DFT results

* Ba4AsBiO [I4mm]: HSE06 cell volume V 498.1 Å³, number of atoms in the cell 14
* Sr9Nb7O24 [R-3]: r²SCAN volume of the conventional unit cell (hexagonal axes, 120 atoms) 1618 Å³
* WMnSr2O6 [Fm-3m]: PET-OMat-S+D3(BJ) (machine-learned potential) conventional cell volume (40 atoms) 532.0 Å³, volume per atom 13.30 Å³
* Ga8CuMg2 [P4/mmm]: r²SCAN unit cell volume 190.6 Å³, number of atoms in the cell 11